Calculated properties

| Crystal | Symmetry | Method | Result |
|---|---|---|---|
| NaHoF4 | #15 | r²SCAN0 | unit cell volume (24 atoms) 309.8 Å³; volume per atom 12.91 Å³ |
| CuIr | #123 | r²SCAN | unit cell volume 26.29 Å³; number of formula units Z 1 |
| Sr2RuTiO6 | #87 | MACE-MPA-0 (machine-learned potential) | unit-cell volume 249.4 Å³; number of atoms in the cell 20 |
| Y2Cu2MgS5 | #14 | r²SCAN+rVV10 | cell volume V (80 atoms) 1506 Å³ |
| Cs3RbCl4 | #65 | r²SCAN | unit cell volume 660.9 Å³; number of atoms in the cell 16 |
| SrHf3C2N2 | #166 | r²SCAN | unit-cell volume (hexagonal axes, 24 atoms) 320.6 Å³ |
| TiNbCuRuAl4 | P-4m2 | PET-OMAD-S (machine-learned potential) | cell volume 236.1 Å³; number of atoms in the cell 16 |
| Hf3TiCN3 | #221 | SevenNet-l3i5 (machine-learned potential) | cell volume (8 atoms) 92.12 Å³ |
| SbNbC2 | R3m | PBE+D3(BJ) | unit cell volume (hexagonal axes) 215.1 Å³; number of atoms in the cell 12 |
| HfGeO4 | #14 | r²SCAN | cell volume (Z = 2) 129.8 Å³ |
| PtNi2Si | I-4m2 | MS-PBEl | unit cell volume (8 atoms) 94.30 Å³ |
| Ta6W5Ga | #71 | r²SCAN | unit-cell volume (Z = 2) 402.5 Å³ |